Calculated properties

We ran PBEsol+DMFT on Co3NiSe8 (C2/m) and found that its Sommerfeld parameter γ is 17.78 mJ/(mol K²).
When Hf4Bi3Te (Pmmn) is calculated with r²SCAN+rVV10, the E_hull is 0.0 meV per atom, the cohesion energy is 5.03 eV atom⁻¹, the DOS(EF) is 0.41 per eV per atom, the Sommerfeld parameter γ from the bare DOS at EF is 7.76 mJ/(mol K²), the theoretical density is 11.85 g/cm³ and the energy of formation including the spin-orbit interaction is -0.424 eV atom⁻¹.